Compound; Space group; System; Method; Remark; Result
AlB₃N₂P₂; No. 8; 2D sheet, 1 layer; HSE06+D3; -; cleaving energy 0.28 J/m2
CrB-type YGe; No. 63; +1.6% biaxial strain in the (001) plane; r2SCAN meta-GGA; without LO-TO splitting; highest Γ-point phonon frequency 202 cm-1
ScHf₂Zr₃; No. 189; -; r2SCAN meta-GGA; -; average interband dielectric loss factor ε″ over the 800–2500 nm band 41
BiMg₂SbO₆; No. 146; -; r2SCAN meta-GGA; signs depend on the cell's orientation; "EO coefficient r33 -2.51 pm/V; EO coefficient r51 -1.46 pm/V; EO coefficient r11 -1.33 pm/V; EO coefficient r41 0.92 pm/V; EO coefficient r13 0.90 pm/V; EO coefficient r22 -0.06 pm/V"